DFT results

WS3 in P4/nmm was studied in PBE+D3(BJ), where its unit cell volume (8 atoms) equals 226.9 Å³.
Within HSE06+D3, In2AgSbTe2 in I-4m2 is found to have a unit cell volume (Z = 2) of 392.5 Å³ and a volume per atom of 32.71 Å³.
SnTl2S3 in C2/m was studied in r²SCAN+D3, where its unit cell volume (Z = 4) equals 655.9 Å³.
Within GGA-PBEsol, rhombohedral NbKO3 in R3m is found to have a unit cell volume (hexagonal axes, Z = 3) of 192.5 Å³.
PrY3In4As8O32 in I-42m was studied in B3LYP, where its unit cell volume (Z = 2) equals 1265 Å³ and its volume per atom equals 13.18 Å³.
Within MACE-MPA-0 (machine-learned potential), BaSrMgAs2 in Cm is found to have a unit cell volume (20 atoms) of 623.0 Å³.
Within GGA-PBE, CdBaSbF in P4/nmm is found to have a unit cell volume of 213.7 Å³ and a number of formula units Z of 2.
Sr2Ca2MgCdP4 in Cm was studied in OFR2, where its unit cell volume (20 atoms) equals 486.4 Å³.
Within r²SCAN, Al5Rh6Zr in Cmmm is found to have a unit cell volume of 336.7 Å³, a number of formula units Z of 2 and a volume per atom of 14.03 Å³.
Within r²SCAN, ordered In0.75Ga0.25Bi in I-42m is found to have a unit cell volume of 589.3 Å³ and a number of atoms in the cell of 16.
Ga3Sr2Si in P-6m2 was studied in r²SCAN, where its unit cell volume equals 148.7 Å³, its number of atoms in the cell equals 6 and its volume per atom equals 24.78 Å³.
Within PET-MAD-S 1.6 (machine-learned potential), HfTi2SiC4 in P3m1 is found to have a unit cell volume (Z = 1) of 104.3 Å³.
Within r²SCAN, Ta3Ca4NaO12 in Im-3m is found to have a unit cell volume (Z = 2) of 516.6 Å³.
Within r²SCAN, Zr12Ge2N4PoTe in Pmm2 is found to have a unit cell volume of 355.8 Å³ and a number of atoms in the cell of 20.
Within MACE-MPA-0 (machine-learned potential), ordered TiMnAl1.5Ga0.5 in I4mm is found to have a unit cell volume of 237.3 Å³ and a number of atoms in the cell of 16.
CuSm2CsS4 in Cmcm was studied in r²SCAN+rVV10, where its unit cell volume (32 atoms) equals 798.4 Å³.